First-principles data

SrPt2O4 [P-1] was studied in r2SCAN, where its Bader partial charge averaged over Sr sites equals 1.64 e, its Bader partial charge averaged over Pt sites equals 1.18 e and its Bader partial charge averaged over O sites equals -1.00 e.

Sr2PdAs2 [C2/m] was studied in r²SCAN+rVV10, where its Bader partial charge averaged over Sr sites equals 1.41 e, its Bader partial charge averaged over Pd sites equals -0.64 e and its Bader partial charge averaged over As sites equals -1.09 e.

AgMgCo2F8 [Amm2] was studied in r²SCAN+U, where its Bader partial charge averaged over Ag sites equals 1.22 e, its Bader partial charge averaged over Mg sites equals 1.80 e, its Bader partial charge averaged over Co sites equals 1.62 e and its Bader partial charge averaged over F sites equals -0.78 e.

Within r2SCAN, La3ScIn4 [P4/mmm] is found to have a Bader partial charge averaged over La sites of 1.16 e, a Bader partial charge averaged over Sc sites of 1.37 e and a Bader partial charge averaged over In sites of -1.21 e.

Sc2Pd3Ag4 [C2/m] was studied in r2SCAN, where its Bader partial charge averaged over Sc sites equals 1.64 e, its Bader partial charge averaged over Pd sites equals -0.68 e and its Bader partial charge averaged over Ag sites equals -0.30 e.

Within r2SCAN, ordered Ga0.25Al0.75N [P-43m] is found to have a Bader partial charge averaged over Ga sites of 1.62 e, a Bader partial charge averaged over Al sites of 2.48 e and a Bader partial charge averaged over N sites of -2.26 e.

CrAuSn4 [P4/mcc] was studied in r2SCAN, where its Bader partial charge averaged over Cr sites equals 0.32 e, its Bader partial charge averaged over Au sites equals -0.62 e and its Bader partial charge averaged over Sn sites equals 0.07 e.

Within r²SCAN+rVV10, FrKTe4 [P4/mmm] is found to have a Bader partial charge averaged over Fr sites of 0.77 e, a Bader partial charge averaged over K sites of 0.80 e and a Bader partial charge averaged over Te sites of -0.39 e.

Ba10MnRu4O20 [I4/mmm] was studied in r²SCAN+U, where its Bader partial charge averaged over Ba sites equals 1.55 e, its Bader partial charge averaged over Mn sites equals 1.88 e, its Bader partial charge averaged over Ru sites equals 1.82 e and its Bader partial charge averaged over O sites equals -1.23 e.

Ba2VO(PO4)2 [C2/c] was studied in r²SCAN+U, where its Bader partial charge averaged over Ba sites equals 1.70 e, its Bader partial charge averaged over V sites equals 2.17 e, its Bader partial charge averaged over P sites equals 3.86 e and its Bader partial charge averaged over O sites equals -1.48 e.

LiNpZrSe4 [Imma] was studied in r²SCAN+rVV10, where its Bader partial charge averaged over Li sites equals 0.89 e, its Bader partial charge averaged over Np sites equals 1.80 e, its Bader partial charge averaged over Zr sites equals 2.05 e and its Bader partial charge averaged over Se sites equals -1.19 e.

Within r²SCAN+U, Zn2Cr3O8 [P-1] is found to have a Bader partial charge averaged over Zn sites of 1.39 e, a Bader partial charge averaged over Cr sites of 2.06 e and a Bader partial charge averaged over O sites of -1.12 e.